Within PET-OMAD-S (machine-learned potential), monoclinic AlV [P2₁/m] is found to have a lowest zone-center optical phonon frequency (negative if imaginary) of 173.1 cm⁻¹, an α_V/3 (300 K) of 9.295 ppm/K, a macroscopic Grüneisen parameter at 300 K of 1.519, a heat capacity at constant pressure (300 K) of 43.98 J/(mol K) and an entropy at 298.15 K of 44.08 J/(mol K).